Calculated properties

YSc2Ga2N5 in I4mm | vdW-DF-C09 | cell volume (20 atoms) 231.5 Å³
Zn4TeSe3 in P-43m | MACE-MPA-0 (machine-learned potential) | cell volume 202.1 Å³ | number of formula units Z 1
CsTl2PBr6 in R3m | r2SCAN+rVV10 | unit cell volume (hexagonal axes, 30 atoms) 1123 Å³ | volume per atom 37.43 Å³
Cr5B3 in I4/mcm | r2SCAN+D4 | unit cell volume 286.1 Å³ | number of formula units Z 4 | volume per atom 8.940 Å³